LiNbOsSi [F-43m] | DFT-PBE | volume of the conventional unit cell (Z = 4): 223.8 Å³ | volume per atom: 13.99 Å³
InGa3Se3S [P3m1] | MACE-MPA-0+D3(BJ) (machine-learned potential) | cell volume: 203.4 Å³ | number of atoms in the cell: 8 | volume per atom: 25.42 Å³
RbAgS3 [C2/c] | DFT-PBEsol | volume of the unit cell: 514.0 Å³ | number of formula units Z: 4
Fe3AuN [Pm-3m] | PET-OMat-S (machine-learned potential) | unit cell volume (Z = 1): 58.79 Å³
HfMnCo2 [P4/mmm] | DFT (r2SCAN) | cell volume: 55.04 Å³ | number of formula units Z: 1
B3As2Sb [I-4m2] | WC | unit-cell volume (Z = 2): 180.1 Å³ | volume per atom: 15.00 Å³
Cs3H2F [I4/mmm] | r2SCAN+D3(BJ) | cell volume: 352.6 Å³ | number of formula units Z: 2
Al5N4P [Imm2] | hybrid DFT (HSE06) | volume of the conventional unit cell: 238.3 Å³ | number of formula units Z: 2
AgSn2Bi3 [P3m1] | r2SCAN+rVV10 | unit-cell volume (Z = 4): 758.9 Å³ | volume per atom: 31.62 Å³
Ag2CdGeSe4 [Fmm2] | DFT-PBEsol | conventional cell volume: 822.8 Å³ | number of formula units Z: 4
NbSn3S8 [P-3m1] | HSE06+D3(BJ) | unit cell volume (12 atoms): 255.3 Å³
BaLa2O2 [I4/mmm] | DFT-PBEsol | unit cell volume (Z = 2): 329.1 Å³
KNaSi7 [P3m1] | DFT-PBE | unit cell volume (9 atoms): 181.7 Å³
InBAs2 [R3m] | revPBE+D3(BJ) | cell volume (hexagonal axes, 12 atoms): 244.5 Å³ | volume per atom: 20.37 Å³
W2Nb2GeSi7 [P4mm] | r2SCAN+D3(BJ)-ATM | unit-cell volume: 168.7 Å³ | number of atoms in the cell: 12
Sr2MnSnO6 [I4/m] | r2SCAN+rVV10 | cell volume V: 239.4 Å³ | number of atoms in the cell: 20
PF5 (phosphorus pentafluoride) [P63/mmc] | r2SCAN+rVV10 | unit cell volume: 149.6 Å³ | number of formula units Z: 2
MnFe2CoNi8 [C2/m] | DFT-PBE | volume of the unit cell (Z = 2): 268.3 Å³ | volume per atom: 11.18 Å³
Sr (strontium) [Fm-3m] | PBE+D3 | volume of the conventional unit cell (4 atoms): 208.4 Å³
Sb4NI [P3m1] | rev-vdW-DF2 | unit-cell volume (12 atoms): 314.9 Å³ | volume per atom: 26.25 Å³
TaS3 [C2/m] | r2SCAN+rVV10 | cell volume (48 atoms): 942.7 Å³ | volume per atom: 19.64 Å³
AgPdF6 [P-1] | DFT (r2SCAN) | unit cell volume: 106.1 Å³ | number of formula units Z: 1 | volume per atom: 13.26 Å³
PbGe2O6 [P-31m] | DFT (r2SCAN) | unit cell volume (Z = 1): 97.11 Å³
Ba2LuBO2N2 [C2/m] | DFT (r2SCAN) | cell volume V (16 atoms): 267.0 Å³
Sc17RuTaMo2O36 [P1] | DFT (r2SCAN) | volume of the unit cell: 646.4 Å³ | number of atoms in the cell: 57
HgB2TiO6 [R-3] | DFT-PBE | conventional cell volume (hexagonal axes, 30 atoms): 326.6 Å³
AgGa2S3I [Cm] | DFT (r2SCAN) | volume of the conventional unit cell (14 atoms): 346.5 Å³
Ta3W2 [R-3m] | DFT-PBEsol | unit cell volume (hexagonal axes, 15 atoms): 251.3 Å³
Pb2CdSnTe4 [R3m] | DFT (r2SCAN) | unit cell volume (hexagonal axes): 779.9 Å³ | number of atoms in the cell: 24
KTh2Te6 [Amm2] | DFT-PBE | cell volume: 664.0 Å³ | number of atoms in the cell: 18 | volume per atom: 36.89 Å³
CsKMnBr4 [P21/m] | r2SCAN+U+rVV10 | conventional cell volume (Z = 2): 496.4 Å³ | volume per atom: 35.46 Å³
InNbO4 (indium niobate) [Cmcm] | DFT-PBEsol | conventional cell volume (24 atoms): 352.1 Å³